DFT results

| Compound | Symmetry | System | Functional | Remark | Result | measured |
|---|---|---|---|---|---|---|
| tungsten(VI) oxide | P-421m | - | hybrid DFT (HSE06) | - | lattice constant a 7.558 Å; cell length c 3.893 Å; crystal density 6.925 g/cm3; mean nearest-neighbor separation 1.783 Å; shortest O–neighbor distance in the first coordination shell 1.758 Å; longest O–neighbour distance in the first coordination sphere 2.008 Å | WO3 (P21/c): density 7.16 g/cm³ (crystalline, approximate) |
| YZr2Pt2AuSb4 | I-42d | - | DFT (r2SCAN) | - | net spin moment 0.00 μ_B/atom | - |
| CsSm2CuS4 | Cmcm | - | r2SCAN+rVV10 | 4f levels left out | energy above the convex hull 0.0 meV atom⁻¹; crystal density 5.20 g/cm3 | - |
| C3H12AlN | R3m | +3.6% biaxial strain in the (11-20) plane | HSE06+D3 | - | cell length c 6.791 Å; crystal density 0.901 g/cm3; mean nearest-neighbor separation 1.234 Å; shortest C–neighbor distance in the first coordination shell 1.090 Å; longest C–neighbour distance in the first coordination sphere 1.093 Å; lattice strain Δd/d_0 of the (11-20) planes -3.698 % | - |
| arsenopyrite-type RuSbTe | - | - | GW (G0W0 from r2SCAN) | - | computed band gap 0.91 eV | band gap 0.5 eV |
| RuAlSi | P-1 | - | DFT (r2SCAN) | - | bandwidth of hyperbolic dispersion 0.00 eV; average imaginary part of the interband relative permittivity (800–2500 nm) 5.9 | - |
| Ba12P6N | R-3 | - | r2SCAN+rVV10 | - | Ba 5p electron count per atom (filled states) 6.0; band center ε_5p − E_F of occupied Ba states -14.26 eV; P 3p electron count per atom (filled states) 4.8; band center ε_3p − E_F of occupied P states -2.10 eV; N 2p electron count per atom (filled states) 4.8; band center ε_2p − E_F of occupied N states -1.95 eV | - |
| SmTeI | Pmmn | - | r2SCAN+rVV10 | 4f levels left out | energy above the convex hull 25 meV atom⁻¹; crystal density 5.65 g/cm3; energy of formation including the spin-orbit interaction -1.639 eV/atom | - |
| LiCaYBr6 | P-31c | H_i, optimal growth conditions for forming the defect | r2SCAN+rVV10 with HSE06 band edges | - | formation energy in the +1 charge state with the Fermi level at the valence band maximum -0.52 eV; formation energy in the 0 charge state with the Fermi level at the valence band maximum 2.98 eV; formation energy in the -1 charge state with the Fermi level at the valence band maximum 5.37 eV | - |
| BaMn2C2 | I4/mmm | - | DFT (r2SCAN) | - | optical absorption per unit volume of a small spherical particle in water between 400 and 700 nm 18 μm²/μm³; optical absorption per unit volume of a small spherical particle in water between 700 and 1350 nm 4.8 μm²/μm³ | - |
| Rb2NiH4 | I4/mmm | (100) surface, 5.9 Å film | hybrid DFT (HSE06) | - | surface ionization potential (IP) 4.28 eV | - |
| RbBiMnTe3 | P21/m | - | r2SCAN+rVV10 | - | electron density-of-states effective mass 0.97 m_e; conduction-band effective DOS at 300 K 2.4e+19 cm^-3; energy difference from the first conduction band to the next with the same spin 0.17 eV; valence-band hole effective mass 1.2 m_e; hole DOS effective mass 2.6 m_e; N_V (300 K) 1e+20 cm^-3 | - |